Simulation summary

## Zr6Ba2N9 in P-31m, (0001) surface
r2SCAN results
electron work function: 2.56 eV